DFT results

Ge₃MoTe₃O₂F₁₆ [C2] | r2SCAN+rVV10 | volume of the unit cell: 1500 Å³ | number of formula units Z: 4
Rb₂Mo₇O₂₂ [P1] | r2SCAN | volume of the unit cell: 537.5 Å³ | number of atoms in the cell: 31
FeNi₁₄As [P4/mmm] | r2SCAN | volume of the unit cell: 172.5 Å³ | number of atoms in the cell: 16
MoSi2-type Cr₂Al | PET-OMat-S (machine-learned potential) | volume of the unit cell (6 atoms): 77.18 Å³ | volume per atom: 12.86 Å³
CoSc6I10 [P-1] | r2SCAN+rVV10 | volume of the unit cell: 544.7 Å³ | number of formula units Z: 1
ScWCu₂C [R3̄m] | r2SCAN | volume of the unit cell (hexagonal axes): 1162 Å³ | number of atoms in the cell: 90
CuAt₂O₆ [P2₁] | r2SCAN+U | volume of the unit cell (Z = 2): 251.3 Å³ | volume per atom: 13.96 Å³
iron(II) perrhenate (FeRe₂O₈) [P3̄m1] | r2SCAN | volume of the unit cell: 176.6 Å³ | number of atoms in the cell: 11 | volume per atom: 16.05 Å³
NdRe₂Ge₂ [Imma] | r2SCAN | volume of the unit cell: 380.0 Å³ | number of formula units Z: 4
germanium difluoride (GeF₂) [P4/nmm] | r2SCAN | volume of the unit cell: 74.86 Å³ | number of atoms in the cell: 6 | volume per atom: 12.48 Å³
K2Pt2Sn [Immm] | r2SCAN+rVV10 | volume of the unit cell (10 atoms): 261.3 Å³
NbCo2Cu [P4/mmm] | r2SCAN | volume of the unit cell: 49.00 Å³ | number of atoms in the cell: 4
Sr₄Mg₅La [P4/mmm] | r2SCAN | volume of the unit cell (Z = 1): 357.2 Å³
CsGeSe₃ [C2/c] | r2SCAN+rVV10 | volume of the unit cell (Z = 16): 2689 Å³ | volume per atom: 33.61 Å³
Ba₂Ag₄InSn₃ [P4̄m2] | HSE03 | volume of the unit cell (10 atoms): 271.0 Å³
In₃AlAs₃Sb [Pmm2] | r2SCAN | volume of the unit cell: 227.3 Å³ | number of formula units Z: 1 | volume per atom: 28.41 Å³
LaNbS₄ [C2/c] | PBEsol | volume of the unit cell: 543.1 Å³ | number of formula units Z: 4
La4Pt4Sb3As [Imm2] | r2SCAN | volume of the unit cell: 595.5 Å³ | number of atoms in the cell: 24
ZrNi₂Hg₃ [P6/mmm] | PET-OMat-S (machine-learned potential) | volume of the unit cell: 113.4 Å³ | number of formula units Z: 1
Ba₃Sr [Fm3̄m] | PBEsol | volume of the unit cell: 904.1 Å³ | number of formula units Z: 4
Sn₂PtSe₆ [C2/m] | rev-vdW-DF2 | volume of the unit cell (Z = 2): 437.8 Å³
LiHgSBr [Pmma] | r2SCAN+rVV10 | volume of the unit cell: 406.1 Å³ | number of formula units Z: 4 | volume per atom: 25.38 Å³
VIrRh₂ [P4/mmm] | PET-OMAD-S (machine-learned potential) | volume of the unit cell (Z = 1): 53.42 Å³ | volume per atom: 13.35 Å³
NiIrCuGa [F4̄3m] | r2SCAN | volume of the unit cell: 199.5 Å³ | number of formula units Z: 4
NiInO₃ [P4/mbm] | r2SCAN+U | volume of the unit cell (10 atoms): 101.5 Å³ | volume per atom: 10.15 Å³
Dion–Jacobson layered perovskite CsLaNb₂O₇ | PBE | volume of the unit cell: 177.1 Å³ | number of formula units Z: 1 | volume per atom: 16.10 Å³
RuCu₈ [I4/mmm] | r2SCAN | volume of the unit cell (18 atoms): 211.7 Å³
WSnS₂Se₂ [P3̄m1] | r2SCAN+rVV10 | volume of the unit cell (6 atoms): 131.6 Å³
hcp lead | PBEsol | volume of the unit cell (2 atoms): 59.39 Å³
CaPdAu₄ [F4̄3m] | r2SCAN | volume of the unit cell (24 atoms): 463.4 Å³
Al3InS6 [Cm] | r2SCAN | volume of the unit cell: 512.8 Å³ | number of formula units Z: 2
Hf [Fm-3m] | PET-OMAD-S (machine-learned potential) | volume of the unit cell (4 atoms): 86.55 Å³